{"formula": "Sr2CaAl", "sg": "P4mm", "xc": "r2SCAN-L", "volume of the unit cell [Å³]": 155.9, "number of formula units Z": 1, "volume per atom [Å³]": 38.97}
{"formula": "Mg4Zn2S3Te3", "sg": "P3m1", "xc": "PET-OMat-S+D3(BJ) (machine-learned potential)", "cell volume V [Å³]": 310.9, "number of atoms in the cell": 12}
{"formula": "KTlTeSe4", "sg": "Cm", "xc": "PBEsol", "conventional cell volume [Å³]": 400.1, "number of formula units Z": 2, "volume per atom [Å³]": 28.58}
{"formula": "LiGa(CO3)2", "sg": "R-3", "xc": "r2SCAN+rVV10", "cell volume (hexagonal axes) [Å³]": 264.6, "number of formula units Z": 3}
{"formula": "CaAgTlIn", "sg": "Pnma", "xc": "r2SCAN", "volume of the conventional unit cell (16 atoms) [Å³]": 397.1}
{"formula": "Li2CuPtO4", "sg": "P2/m", "xc": "r2SCAN", "unit cell volume (8 atoms) [Å³]": 77.20}
{"formula": "Ga3Al2PAs4", "sg": "R3m", "xc": "PBE", "unit-cell volume (hexagonal axes, 30 atoms) [Å³]": 692.5}
{"formula": "H2CoO2", "sg": "P-3m1", "xc": "rev-vdW-DF2", "volume of the conventional unit cell [Å³]": 38.58, "number of formula units Z": 1}